First-principles data

When C₁₇H₁₃ClN₄O (space group No. 2) is calculated with r²SCAN+rVV10, the theoretical Eg is 2.1 eV.

We ran vdW-DF-cx on SrAsH (space group R3m) (+1.5% biaxial strain in the (0001) plane) and found that its reciprocal of the direction-averaged inverse hole effective mass is 0.233 mₑ, its E_strain is 2.244 meV atom⁻¹ and its mean in-plane stress (negative in compression) is 1.083 GPa.

When La₂CuAu₃Ga₄ (space group No. 115) is calculated with r2SCAN meta-GGA, the modulus of the copper nuclear quadrupole coupling e²Qq/h is 2.05 MHz and the highest-frequency Cu NQR line is 1.02 MHz.

We ran r2SCAN meta-GGA on phosphorus substituting for silicon at the Al(001)/Si(001) interface (impurity sheet density 1.69×10¹⁴ cm⁻²) (remark: the contact is strongly strained; the reference site may not be converged; a lone dopant may differ; an idealized interface; this method failed its lab check) and found that its E_seg (from bulk Si) is -1.43 eV.

We ran r²SCAN with spin–orbit coupling on electrons in the conduction band of Ba₂NdBiO₆ (space group No. 12) and found that its Seebeck coefficient α for a doping density of 1e+18/cm³ at 600 K is -509 μV/K, its Seebeck coefficient α for a doping density of 1e+19/cm³ at 600 K is -316 μV/K, its Seebeck coefficient α for a doping density of 1e+20/cm³ at 600 K is -163 μV/K and its Seebeck coefficient α for a doping density of 1e+21/cm³ at 600 K is -66 μV/K.

When PSeO (space group No. 139) is calculated with DFT (PBEsol), the volume is 15 Å³/atom.

We ran DFT (PBEsol) on InGaSTe₂ (space group No. 9) (remark: without LO-TO splitting) and found that its top zone-centre optical mode is 358 cm^-1.

When HfAgB (space group No. 164) is calculated with r2SCAN meta-GGA, the Vzz(Hf) is 10.4 ×10²¹ V/m², the asymmetry parameter η of the Hf EFG tensor is 0.00, the modulus of the hafnium nuclear quadrupole coupling e²Qq/h is 847 MHz, the highest-frequency Hf NQR line is 181 MHz, the Vzz(Ag) is -1.28 ×10²¹ V/m² and the asymmetry parameter η of the Ag EFG tensor is 0.00.